Simulation summary

Formula  Space group  Case  Method  Remark  Lowest q = 0 optical phonon frequency ν_opt (minus sign if imaginary) [cm⁻¹]
MgLa2Ga3  P4/mmm  -  HSE06  -  59.55
Cu₂NiP₄PtSr₄  Imm2  under biaxial strain of +1% in the (001) plane  PBEsol  -  75.58
AgCo₄Nb  F-43m  -  HSE06  doubtful: the run may have ended in a false, metastable or unconverged electronic or spin state  -233.6
α-Pt₂Si  -  -  optB88-vdW  -  121.8
CoFe₂NiPt₂  P4mm  -  EAM (force field)  -  66.94
NbIrCo  P63/mmc  at 12 GPa  HSE06  -  134.0
Co₄Cu₅Pt  P3m1  -  MACE-MPA-0 (machine-learned potential)  -  30.36
Sn2Ge5C  R3m  -  r²SCAN  -  27.48